Crystal & Symmetry & Case & Theory & Remark & Result \\
\hline
triclinic Ag$_4$Hg$_3$Sn$_2$Se$_9$ & P1, triclinic & holes in the valence band & HSE06 + SOC & - & Seebeck coefficient at 300 K (doping 1e+18 per cm³) 486 μV/K; Seebeck coefficient at 300 K (doping 1e+19 per cm³) 294 μV/K; Seebeck coefficient at 300 K (doping 1e+20 per cm³) 140 μV/K; Seebeck coefficient at 300 K (doping 1e+21 per cm³) 61 μV/K \\
Ti4P3 & I-43d & (100) surface, ending in half a plane of Ti over P and, on the other side, ending in half a plane of Ti over 2 P & r2SCAN & - & mean surface energy 1.55 J/m²; mean tensile surface stress averaged over directions 1.1 N/m \\
perovskite BiInO$_3$ & Pna2$_1$, orthorhombic & - & derived from r2SCAN and from the RPA on formation and cohesion (on r2SCAN's orbitals) & - & disagreement between the RPA's formation energy and the functional's 0.021 eV per atom \\
tetragonal Mg$_4$Rh$_5$In & P4/mmm, tetragonal & - & r2SCAN & - & absorption of a small sphere in water (400 to 700 nm) 24 μm²/μm³; absorption of a small sphere in water (700 to 1350 nm) 6.8 μm²/μm³ \\
rhombohedral Zr$_3$O & R-3c, rhombohedral & - & MACE-MPA-0 (machine-learned potential) & - & formation energy -1.45 eV per atom \\
orthorhombic CaLi$_4$P$_2$ & Cmmm, orthorhombic & - & rev-vdW-DF2 & - & calculated band gap 0.00 eV \\
Y2MgZn3 & P-3m1 & - & r2SCAN & - & states at the Fermi level 0.54 per eV per atom \\
tetragonal Al$_2$GeTe & I-42d, tetragonal & - & r2SCAN & - & powder d 60.1 pm/V; largest d with pump and harmonic polarised alike 82.2 pm/V; Miller ratio 0.082 pm/V \\
Ca3AsN & Pnma & interstitial N & r2SCAN with HSE06 band edges & further charges may be stable & unpaired electrons (charge +1) 2; unpaired electrons (charge -1) 0.00 \\
amorphous Sn$_{0.42}$Si$_{0.24}$Zr$_{0.2}$In$_{0.14}$O$_{1.93}$ & - & - & r2SCAN+rVV10 & a learned potential made the glass; this method failed its lab check; its conductivities tend to be low & Allen-Feldman thermal conductivity (600 K) 0.866 W/(m K) \\
trigonal Hf$_4$Zn$_2$CN & P-3m1, trigonal & - & r2SCAN & - & states at the Fermi level 0.44 per eV per atom \\
tetragonal ThGeTe & I4/mmm, tetragonal & - & r2SCAN + SOC & The undoped crystal's own electrons and holes change the coefficient by 10 μV/K or more up to 10²⁰ per cm³ at 300 K, up to 10²¹ at 600 K and up to 10²¹ at 900 K, and the second set's often at heavier doping and lower temperature too. Those values, of which some even have their sign reversed, hang on the overlap, and on giving electrons and holes the same relaxation time. r2SCAN can close a real gap. HSE06 gives these bands no gap & undoped carriers of each sign (300 K) 3.7e+20 per cm³; undoped carriers of each sign (600 K) 4.6e+20 per cm³; undoped carriers of each sign (900 K) 5.7e+20 per cm³ \\
orthorhombic Y$_3$CuSi$_2$ & Pnma, orthorhombic & - & r2SCAN & - & mean Bader basin volume (Y) 17.4 Å³; mean Bader basin volume (Cu) 20.2 Å³; mean Bader basin volume (Si) 30.9 Å³ \\
orthorhombic K$_2$SrCdSb$_2$ & Pmc2$_1$, orthorhombic & - & HSE06 & - & calculated least direct gap 0.90 eV \\
Sr7Hf(BO3)6 & R-3 & interstitial O, in the growth that favours it most & r2SCAN with HSE06 band edges & further charges may be stable & formation energy with Fermi level in mid gap 1.07 eV \\
amorphous Sn$_{0.44}$In$_{0.29}$Zn$_{0.17}$W$_{0.1}$O$_{1.78}$ & - & - & r2SCAN+rVV10 & a learned potential made the glass; this method failed its lab check; its conductivities tend to be low & Allen-Feldman thermal conductivity (600 K) 0.844 W/(m K) \\
monoclinic Mo$_3$S$_3$SeTe$_2$ & Cm, monoclinic & - & r2SCAN+D3(BJ) & - & hole mass (harmonic mean over directions) 0.987 m_e \\
tetragonal BaAuZn$_2$P & I4mm, tetragonal & - & r2SCAN & - & states at the Fermi level per eV per atom of its element (Ba 5d) 0.35; states at the Fermi level per eV per atom of its element (Au 5d) 0.054; states at the Fermi level per eV per atom of its element (Zn 3d) 0.004; states at the Fermi level per eV per atom of its element (P 3p) 0.16 \\
wurtzite AlP & P63mc & -1.5% biaxial strain in the (0001) plane & GLLB-SC & doubtful & mean electron effective mass 0.39 electron masses \\
cubic ordered Mg$_{0.75}$Zn$_{0.25}$O & Pm-3m, cubic & - & HSE06 & - & volume 9.4 Å³ per atom \\
orthorhombic SrPdPt$_2$O$_6$ & Cmmm, orthorhombic & - & r2SCAN shifted to the HSE06 gap & - & refractive index at long wavelengths 2.77; electronic permittivity 7.65; refractive index at 589 nm 3.11; birefringence at long wavelengths 0.063; birefringence at 589 nm 0.199; onset of direct absorption at 1 per μm 1.85 eV \\
hexagonal Zr$_6$NiAu$_2$ & P-62m, hexagonal & - & r2SCAN & - & states at the Fermi level per eV per atom of its element (Zr 4d) 1.47; states at the Fermi level per eV per atom of its element (Ni 3d) 0.46; states at the Fermi level per eV per atom of its element (Au 5d) 0.18 \\
triclinic BaHgP$_2$O$_7$ & P-1, triclinic & - & r2SCAN & - & energy above hull 0.0 meV/atom; cohesive energy 5.03 eV/atom; density 5.53 g/cm³; formation energy with spin-orbit coupling -2.372 eV/atom \\
monoclinic Hf$_2$S$_3$ & C2/m, monoclinic & - & PBEsol & - & density of states within about 0.2 eV of the Fermi level 0.392 states/eV per atom \\